{"compound": "orthorhombic La₂MgNi₂", "space_group": "Immm, #71", "method": "r2SCAN", "mean atoms-in-molecules (AIM) charge on La [e]": 1.04, "mean atoms-in-molecules (AIM) charge on Mg [e]": 1.05, "mean atoms-in-molecules (AIM) charge on Ni [e]": -1.56}
{"compound": "KHoS2", "space_group": "R-3m", "method": "r2SCAN+rVV10", "mean atoms-in-molecules (AIM) charge on K [e]": 0.80, "mean atoms-in-molecules (AIM) charge on Ho [e]": 1.97, "mean atoms-in-molecules (AIM) charge on S [e]": -1.39}
{"compound": "Rb3Pr2PmO6", "space_group": "C2/m", "method": "r2SCAN", "mean atoms-in-molecules (AIM) charge on Rb [e]": 0.80, "mean atoms-in-molecules (AIM) charge on Pr [e]": 2.12, "mean atoms-in-molecules (AIM) charge on Pm [e]": 2.11, "mean atoms-in-molecules (AIM) charge on O [e]": -1.46}
{"compound": "tetragonal Zn₂InGa₂", "space_group": "P4/mbm, #127", "method": "r2SCAN", "mean atoms-in-molecules (AIM) charge on Zn [e]": -0.01, "mean atoms-in-molecules (AIM) charge on In [e]": 0.16, "mean atoms-in-molecules (AIM) charge on Ga [e]": -0.07}
{"compound": "Pd3Au12In", "space_group": "P4/mmm", "method": "r2SCAN", "mean atoms-in-molecules (AIM) charge on Pd [e]": 0.08, "mean atoms-in-molecules (AIM) charge on Au [e]": -0.10, "mean atoms-in-molecules (AIM) charge on In [e]": 0.96}
{"compound": "tetragonal YPd₂Cu", "space_group": "I4/mmm, #139", "method": "r2SCAN", "mean atoms-in-molecules (AIM) charge on Y [e]": 1.71, "mean atoms-in-molecules (AIM) charge on Pd [e]": -0.76, "mean atoms-in-molecules (AIM) charge on Cu [e]": -0.19}
{"compound": "hexagonal Gd₂Be₂GeSi", "space_group": "P6̄m2, #187", "method": "r2SCAN", "mean atoms-in-molecules (AIM) charge on Gd [e]": 1.48, "mean atoms-in-molecules (AIM) charge on Be [e]": 1.22, "mean atoms-in-molecules (AIM) charge on Ge [e]": -2.66, "mean atoms-in-molecules (AIM) charge on Si [e]": -2.72}
{"compound": "alpha-CdUO₄", "method": "r2SCAN", "mean atoms-in-molecules (AIM) charge on Cd [e]": 1.44, "mean atoms-in-molecules (AIM) charge on U [e]": 3.00, "mean atoms-in-molecules (AIM) charge on O [e]": -1.11}
{"compound": "monoclinic Rb₂AuAsS₄", "space_group": "P2₁/m, #11", "method": "r2SCAN+rVV10", "mean atoms-in-molecules (AIM) charge on Rb [e]": 0.83, "mean atoms-in-molecules (AIM) charge on Au [e]": 0.08, "mean atoms-in-molecules (AIM) charge on As [e]": 1.18, "mean atoms-in-molecules (AIM) charge on S [e]": -0.73}
{"compound": "tetragonal Sc₂Ni₂Zn", "space_group": "P4/mbm, #127", "method": "r2SCAN", "mean atoms-in-molecules (AIM) charge on Sc [e]": 1.51, "mean atoms-in-molecules (AIM) charge on Ni [e]": -1.24, "mean atoms-in-molecules (AIM) charge on Zn [e]": -0.54}
{"compound": "rhombohedral PtTe", "space_group": "R3̄m, #166", "method": "r2SCAN+rVV10", "mean atoms-in-molecules (AIM) charge on Pt [e]": -0.37, "mean atoms-in-molecules (AIM) charge on Te [e]": 0.37}
{"compound": "monoclinic Gd₄Te₃Se₄", "space_group": "C2/m, #12", "method": "r2SCAN+rVV10", "mean atoms-in-molecules (AIM) charge on Gd [e]": 1.82, "mean atoms-in-molecules (AIM) charge on Te [e]": -0.80, "mean atoms-in-molecules (AIM) charge on Se [e]": -1.22}
{"compound": "tetragonal BaScZn₂", "space_group": "P4/mmm, #123", "method": "r2SCAN", "mean atoms-in-molecules (AIM) charge on Ba [e]": 0.98, "mean atoms-in-molecules (AIM) charge on Sc [e]": 1.43, "mean atoms-in-molecules (AIM) charge on Zn [e]": -1.21}
{"compound": "trigonal Sr₄Rh₂TiO₉", "space_group": "P321, #150", "method": "r2SCAN", "mean atoms-in-molecules (AIM) charge on Sr [e]": 1.61, "mean atoms-in-molecules (AIM) charge on Rh [e]": 1.22, "mean atoms-in-molecules (AIM) charge on Ti [e]": 2.20, "mean atoms-in-molecules (AIM) charge on O [e]": -1.23}
{"compound": "hexagonal TbCuSi", "space_group": "P6₃/mmc, #194", "method": "r2SCAN", "mean atoms-in-molecules (AIM) charge on Tb [e]": 1.62, "mean atoms-in-molecules (AIM) charge on Cu [e]": -0.59, "mean atoms-in-molecules (AIM) charge on Si [e]": -1.03}
{"compound": "monoclinic Ba₆Po₅Se", "space_group": "C2/m, #12", "method": "r2SCAN+rVV10", "mean atoms-in-molecules (AIM) charge on Ba [e]": 1.39, "mean atoms-in-molecules (AIM) charge on Po [e]": -1.37, "mean atoms-in-molecules (AIM) charge on Se [e]": -1.47}
{"compound": "tetragonal Y₂Pd₂Pb", "space_group": "P4/mbm, #127", "method": "r2SCAN", "mean atoms-in-molecules (AIM) charge on Y [e]": 1.70, "mean atoms-in-molecules (AIM) charge on Pd [e]": -1.33, "mean atoms-in-molecules (AIM) charge on Pb [e]": -0.73}
{"compound": "orthorhombic TaVMo₃", "space_group": "Cmcm, #63", "method": "r2SCAN", "mean atoms-in-molecules (AIM) charge on Ta [e]": 0.44, "mean atoms-in-molecules (AIM) charge on V [e]": 0.69, "mean atoms-in-molecules (AIM) charge on Mo [e]": -0.38}
{"compound": "SrMgGe2", "space_group": "Pnma", "method": "r2SCAN", "mean atoms-in-molecules (AIM) charge on Sr [e]": 1.34, "mean atoms-in-molecules (AIM) charge on Mg [e]": 1.51, "mean atoms-in-molecules (AIM) charge on Ge [e]": -1.43}
{"compound": "hexagonal BaZnOTe", "space_group": "P6₃mc, #186", "method": "r2SCAN+rVV10", "mean atoms-in-molecules (AIM) charge on Ba [e]": 1.51, "mean atoms-in-molecules (AIM) charge on Zn [e]": 0.73, "mean atoms-in-molecules (AIM) charge on O [e]": -1.38, "mean atoms-in-molecules (AIM) charge on Te [e]": -0.86}
{"compound": "triclinic C₂₄H₂₆Cl₂CoN₄O₁₆", "space_group": "P1̄, #2", "method": "r2SCAN+rVV10", "mean atoms-in-molecules (AIM) charge on N [e]": -0.73, "mean atoms-in-molecules (AIM) charge on H [e]": 0.23, "mean atoms-in-molecules (AIM) charge on Co [e]": 1.46, "mean atoms-in-molecules (AIM) charge on C [e]": 0.20, "mean atoms-in-molecules (AIM) charge on O [e]": -1.00, "mean atoms-in-molecules (AIM) charge on Cl [e]": 3.31}
{"compound": "orthorhombic V₁₂GaGe₃", "space_group": "Pmmm, #47", "method": "r2SCAN", "mean atoms-in-molecules (AIM) charge on V [e]": 0.45, "mean atoms-in-molecules (AIM) charge on Ga [e]": -1.17, "mean atoms-in-molecules (AIM) charge on Ge [e]": -1.41}
{"compound": "TiN", "space_group": "R3m", "method": "r2SCAN", "mean atoms-in-molecules (AIM) charge on Ti [e]": 1.76, "mean atoms-in-molecules (AIM) charge on N [e]": -1.76}
{"compound": "monoclinic La₂(SeO₄)₃", "space_group": "C2/c, #15", "method": "r2SCAN", "mean atoms-in-molecules (AIM) charge on La [e]": 2.35, "mean atoms-in-molecules (AIM) charge on Se [e]": 3.02, "mean atoms-in-molecules (AIM) charge on O [e]": -1.15}
{"compound": "Hf2TaC3", "space_group": "Pnma", "method": "r2SCAN", "mean atoms-in-molecules (AIM) charge on Hf [e]": 2.05, "mean atoms-in-molecules (AIM) charge on Ta [e]": 2.03, "mean atoms-in-molecules (AIM) charge on C [e]": -2.05}
{"compound": "Sc6Au2ON", "space_group": "Fm-3m", "method": "r2SCAN", "mean atoms-in-molecules (AIM) charge on Sc [e]": 1.57, "mean atoms-in-molecules (AIM) charge on Au [e]": -2.93, "mean atoms-in-molecules (AIM) charge on O [e]": -1.55, "mean atoms-in-molecules (AIM) charge on N [e]": -2.01}
{"compound": "monoclinic Li₃ScNp₂Se₆", "space_group": "C2/m, #12", "method": "r2SCAN", "mean atoms-in-molecules (AIM) charge on Li [e]": 0.91, "mean atoms-in-molecules (AIM) charge on Sc [e]": 1.81, "mean atoms-in-molecules (AIM) charge on Np [e]": 1.78, "mean atoms-in-molecules (AIM) charge on Se [e]": -1.35}
{"compound": "rhombohedral Cu₂O₃", "space_group": "R3̄c, #167", "method": "r2SCAN", "mean atoms-in-molecules (AIM) charge on Cu [e]": 1.44, "mean atoms-in-molecules (AIM) charge on O [e]": -0.96}
{"compound": "rhombohedral Sr₂CaPd₆PtB₂", "space_group": "R3̄m, #166", "method": "r2SCAN", "mean atoms-in-molecules (AIM) charge on Sr [e]": 1.32, "mean atoms-in-molecules (AIM) charge on Ca [e]": 1.41, "mean atoms-in-molecules (AIM) charge on Pd [e]": -0.53, "mean atoms-in-molecules (AIM) charge on Pt [e]": -1.11, "mean atoms-in-molecules (AIM) charge on B [e]": 0.12}
{"compound": "cubic Pd₃S₄", "space_group": "Fd3̄m, #227", "method": "r2SCAN", "mean atoms-in-molecules (AIM) charge on Pd [e]": 0.48, "mean atoms-in-molecules (AIM) charge on S [e]": -0.36}
{"compound": "trigonal Hg₃UF₆", "space_group": "P3̄1m, #162", "method": "r2SCAN+rVV10", "mean atoms-in-molecules (AIM) charge on Hg [e]": 0.31, "mean atoms-in-molecules (AIM) charge on U [e]": 3.12, "mean atoms-in-molecules (AIM) charge on F [e]": -0.68}